First-principles data

1. cubic barium cerate: HSE06 volume of the unit cell 86.60 Å³, number of formula units Z 1, volume per atom 17.32 Å³